Simulation summary

Calculations on CdNa2TeS (No. 156) (T/K = 300) with r2SCAN+rVV10 yield a phonon frequency below which 50% of the heat is carried of 36 cm-1 and a phonon frequency below which 90% of the heat is carried of 127 cm-1.
With r2SCAN+rVV10, we obtain for PbHfS3 (Pnma) (at 300 K) a phonon frequency below which 50% of the heat is carried of 30 cm-1 and a phonon frequency below which 90% of the heat is carried of 122 cm-1.
With DFT-r2SCAN, we obtain for chalcopyrite magnesium silicon arsenide (T/K = 600) a phonon frequency below which 50% of the heat is carried of 52 cm-1 and a phonon frequency below which 90% of the heat is carried of 122 cm-1.
With r2SCAN+U, we obtain for La3MoO6 (R-3) (at 300 K) a phonon frequency below which 50% of the heat is carried of 45 cm-1 and a phonon frequency below which 90% of the heat is carried of 121 cm-1.
With r2SCAN+rVV10, we obtain for ordered Ga0.75Al0.25Se (No. 186) (T/K = 300) a phonon frequency below which 50% of the heat is carried of 58 cm-1 and a phonon frequency below which 90% of the heat is carried of 107 cm-1.
With r2SCAN+rVV10, we obtain for Pa2N3Cl (No. 12) (T/K = 300) a phonon frequency below which 50% of the heat is carried of 47 cm-1 and a phonon frequency below which 90% of the heat is carried of 187 cm-1.
With DFT-r2SCAN, we obtain for carlfriesite (CaTe3O8) (T/K = 300) a phonon frequency below which 50% of the heat is carried of 53 cm-1 and a phonon frequency below which 90% of the heat is carried of 184 cm-1.
Calculations on Al5Co2 (No. 194) (T/K = 600) with DFT-r2SCAN yield a phonon frequency below which 50% of the heat is carried of 93 cm-1 and a phonon frequency below which 90% of the heat is carried of 203 cm-1.
Calculations on TaCuK2Se4 (No. 70) (T/K = 300) with r2SCAN+rVV10 yield a phonon frequency below which 50% of the heat is carried of 30 cm-1 and a phonon frequency below which 90% of the heat is carried of 72 cm-1.
Calculations on WTa2Ba4O12 (No. 160) (T/K = 300) with DFT-r2SCAN yield a phonon frequency below which 50% of the heat is carried of 56 cm-1 and a phonon frequency below which 90% of the heat is carried of 296 cm-1.
Calculations on YCa3As3 (No. 198) (T/K = 600) with DFT-r2SCAN yield a phonon frequency below which 50% of the heat is carried of 53 cm-1 and a phonon frequency below which 90% of the heat is carried of 170 cm-1.
With DFT-r2SCAN, we obtain for europium(II) molybdate (EuMoO4) (No. 88) (T/K = 300) a phonon frequency below which 50% of the heat is carried of 56 cm-1 and a phonon frequency below which 90% of the heat is carried of 221 cm-1.
With DFT-r2SCAN, we obtain for Ir5Ta4Sb5 (No. 82) (T/K = 300) a phonon frequency below which 50% of the heat is carried of 49 cm-1 and a phonon frequency below which 90% of the heat is carried of 111 cm-1.
With DFT-r2SCAN, we obtain for HfCu4S4 (No. 121) (T/K = 300) a phonon frequency below which 50% of the heat is carried of 34 cm-1 and a phonon frequency below which 90% of the heat is carried of 77 cm-1.
With DFT-r2SCAN, we obtain for Pd2Y2O7 (No. 227) (T/K = 600) a phonon frequency below which 50% of the heat is carried of 61 cm-1 and a phonon frequency below which 90% of the heat is carried of 182 cm-1.
With DFT-r2SCAN, we obtain for V9S8 (No. 1) (T/K = 300) a phonon frequency below which 50% of the heat is carried of 62 cm-1 and a phonon frequency below which 90% of the heat is carried of 123 cm-1.